DFT results

r2SCAN predicts that the (201) surface of Sc2Ni2Sn in P4/mbm (outermost layer Ni, subsurface Sc) has a directionally averaged tensile surface stress of 1.2 N/m.
r2SCAN predicts that the (0001) surface of WC-type MoC (outermost layer half a layer of C, subsurface Mo) has a directionally averaged tensile surface stress of 0.6 N/m.
r2SCAN gives the (112) surface of Ba2Ag4In3Sn in P-4m2 (ending in In over Ag) a directionally averaged tensile surface stress of 0.1 N/m.
r2SCAN gives the (100) surface of LuNi4Cd in F-43m (outermost layer half a layer of Lu, subsurface 2 Ni) a directionally averaged tensile surface stress of 1.6 N/m.
r2SCAN+U predicts that the (100) surface of RbCrV2O7 in P2/c (outermost layer half a layer of Rb, subsurface O) has a directionally averaged tensile surface stress of 0.2 N/m.
r2SCAN predicts that the (100) surface of Mn2FeAl3 in P4/mmm (outermost layer half a layer of Mn2Fe, subsurface 3 Al) has a directionally averaged tensile surface stress of 1.6 N/m.
r2SCAN predicts that the (100) surface of CaY2S4 in Pnma (outermost layer half a layer of S, subsurface half a layer of S, Y, Ca, Y, S, S, S, S, Y, Ca, Y and 2 S) has a directionally averaged tensile surface stress of 0.0 N/m.
r2SCAN predicts that the (100) surface of Y2PdAu in P21/m (outermost layer 2 Y, subsurface PdAu) has a directionally averaged tensile surface stress of 0.9 N/m.
r2SCAN gives the (100) surface of Fe5CoGe6 in P2/m (ending in half a plane of FeCo over FeGe3) a directionally averaged tensile surface stress of 1.0 N/m.
r2SCAN gives the (001) surface of NdCuGe2 in Cmcm (ending in NdCuGe2 over NdCuGe2) a directionally averaged tensile surface stress of 1.6 N/m.
r2SCAN gives the (010) surface of SmCrB4 in Pbam (outermost layer 2 B, subsurface Sm) a directionally averaged tensile surface stress of 0.4 N/m.
r2SCAN predicts that the (110) surface of KH2PO2 in C2/c (outermost layer H, subsurface HPO) has a directionally averaged tensile surface stress of 0.0 N/m.
r2SCAN gives the (110) surface of A15 Zr3Sn in Pm-3n (ending in half a plane of Sn over Zr) a directionally averaged tensile surface stress of 1.8 N/m.
r2SCAN predicts that the (20-1) surface of HfAu4Zn in C2/m (outermost layer half a layer of Au2Zn, subsurface Au) has a directionally averaged tensile surface stress of 0.9 N/m.
r2SCAN predicts that the (0001) surface of Sr5Ta4O15 in P-3c1 (ending in Sr over 3 O) has a directionally averaged tensile surface stress of -0.8 N/m.
r2SCAN predicts that the (10-10) surface of GdZnGa in P63/mmc (outermost layer ZnGa, subsurface 2 Gd) has a directionally averaged tensile surface stress of 1.8 N/m.
r2SCAN+U predicts that the (010) surface of ZnMnSiO4 in Cmcm (ending in half a plane of O over Zn) has a directionally averaged tensile surface stress of 1.7 N/m.
r2SCAN gives the (110) surface of Heusler TbAg2In (outermost layer TbAg2In, subsurface TbAg2In) a directionally averaged tensile surface stress of 1.6 N/m.
r2SCAN+rVV10 predicts that the (0001) surface of HgP2 in P63/mmc (outermost layer half a layer of Hg, subsurface P) has a directionally averaged tensile surface stress of 0.1 N/m.
r2SCAN+rVV10 predicts that the (100) surface of InTe2Se in P21/m (outermost layer TeSe, subsurface Te) has a directionally averaged tensile surface stress of 0.8 N/m.
r2SCAN+rVV10 predicts that the (130) surface of SrLaCuSe3 in Cmcm (outermost layer Cu, subsurface SrSe) has a directionally averaged tensile surface stress of 0.7 N/m.
r2SCAN predicts that the (100) surface of Ag3RhF6 in C2/m (outermost layer F, subsurface Ag) has a directionally averaged tensile surface stress of 0.7 N/m.
r2SCAN gives the (011) surface of NdGeSi in Imma (outermost layer Nd, subsurface Si) a directionally averaged tensile surface stress of 0.8 N/m.
r2SCAN gives the (111) surface of cubic Ag2O in Pn-3m (outermost layer O, subsurface 4 Ag) a directionally averaged tensile surface stress of 0.7 N/m.
r2SCAN predicts that the (001) surface of YScS3 in Pnma (outermost layer 2 S, subsurface S) has a directionally averaged tensile surface stress of 1.3 N/m.
r2SCAN gives the (102) surface of Pd4Se in P-421c (outermost layer Pd, subsurface Se) a directionally averaged tensile surface stress of 1.5 N/m.